Computed values

hexagonal SmPO₄ | HSE06 | electronic permittivity: 2.69 | refractive index: 1.64 | birefringence: 0.090 | reflectance below the gap: 0.059 | electronic polarisability: 7.73 Å³ per formula unit
CuBa₂N₂ (I4/mmm) | r2SCAN | mean Bader charge (Ba): 1.37 e | mean Bader charge (Cu): 0.27 e | mean Bader charge (N): -1.51 e